{"formula": "SrCaHf2O6", "sg": "P4/mmm", "xc": "GGA-PBE", "conventional cell volume [Å³]": 139.8, "number of formula units Z": 1, "volume per atom [Å³]": 13.98}
{"formula": "Mg2CrGa3", "sg": "Cmcm", "xc": "r2SCAN meta-GGA", "conventional cell volume [Å³]": 412.8, "number of atoms in the cell": 24}
{"formula": "HgTe", "sg": "F-43m", "xc": "r2SCAN meta-GGA", "conventional cell volume [Å³]": 284.1, "number of formula units Z": 4}
{"formula": "Nb3Os2CuSn3", "sg": "Cc", "xc": "r2SCAN meta-GGA", "conventional cell volume (36 atoms) [Å³]": 707.0}
{"formula": "titanium bismuth telluride Ti3BiTe", "sg": "P4/nmm, tetragonal", "xc": "r2SCAN meta-GGA", "conventional cell volume [Å³]": 234.4, "number of formula units Z": 2}
{"formula": "intermetallic NbAu4", "sg": "C2/m, monoclinic", "xc": "SevenNet-l3i5 (machine-learned potential)", "conventional cell volume [Å³]": 179.1, "number of atoms in the cell": 10}
{"formula": "rhombohedral FeF3", "sg": "R-3c", "xc": "r2SCAN+U", "conventional cell volume (hexagonal axes) [Å³]": 307.4, "number of atoms in the cell": 24}
{"formula": "gold copper aluminum telluride Au2CuAlTe4", "sg": "P1, triclinic", "xc": "PET-OMat-S (machine-learned potential)", "conventional cell volume [Å³]": 469.2, "number of formula units Z": 2}
{"formula": "dimercury sulfate (Hg2SO4)", "sg": "P2/c, monoclinic", "xc": "r2SCAN meta-GGA", "conventional cell volume (Z = 2) [Å³]": 236.7}
{"formula": "intermetallic IrCu11", "sg": "C2/m, monoclinic", "xc": "HSE06 hybrid DFT", "conventional cell volume [Å³]": 292.1, "number of formula units Z": 2}
{"formula": "ordered Ga0.5Al0.5Sb", "sg": "P-4m2, tetragonal", "xc": "GGA-PBEsol", "conventional cell volume (8 atoms) [Å³]": 231.7}
{"formula": "CoSn-type PbRh", "xc": "r2SCANh", "conventional cell volume [Å³]": 124.3, "number of formula units Z": 3}